{"formula": "Al11S16", "sg": "P-4m2", "xc": "r2SCAN", "unscreened plasma energy of free electrons [eV]": 2.23, "least unscreened plasma energy over polarisations [eV]": 2.00, "lowest plasmon [eV]": 1.05, "width of clear window above plasmon [eV]": 3.39, "sunlight absorbed by an opaque piece [%]": 80, "daylight through a 10 nm film [%]": 93}
{"formula": "SbSi4Te5", "sg": "Immm", "xc": "r2SCAN+rVV10", "density [g/cm³]": 5.72, "energy above competing phases [meV/atom]": 339, "cohesive energy [eV/atom]": 3.22, "states at Fermi level [per eV per atom]": 0.32}
{"formula": "Cr4Se3S3", "sg": "R3", "xc": "r2SCAN", "vibrational free energy (50 K) [meV/atom]": 40, "vibrational free energy (100 K) [meV/atom]": 38, "vibrational free energy (200 K) [meV/atom]": 24, "vibrational free energy (298 K) [meV/atom]": 1, "vibrational free energy (600 K) [meV/atom]": -113, "vibrational free energy (1000 K) [meV/atom]": -322}
{"formula": "In6ZrLa", "sg": "P4/mmm", "xc": "r2SCAN", "nearest neighbours (In–In) [Å]": 3.17, "nearest neighbours (Zr–In) [Å]": 3.17, "nearest neighbours (La–In) [Å]": 3.28}